Simulation summary

According to r2SCAN, stannite Cu2ZnSiTe4 (I-42m) (+1.2% biaxial strain in the (100) plane) has a lowest optical phonon at the zone centre (negative if imaginary) of 57.73 cm⁻¹.

At the PBEsol level, Cs2CuAuO4 (Amm2) shows a lowest optical phonon at the zone centre (negative if imaginary) of 45.97 cm⁻¹.

At the PBEsol level, scandium tin telluride (ScSnTe) (No. 129) (P = 2 GPa) shows a lowest optical phonon at the zone centre (negative if imaginary) of 46.29 cm⁻¹.

According to PBEsol, rubidium hydrosulfide (No. 63) ((001) plane strained biaxially by -2%) has a lowest optical phonon at the zone centre (negative if imaginary) of 48.99 cm⁻¹, a mean electronic relative permittivity of 3.053 and a long-wavelength refractive index (mean over directions) of 1.747.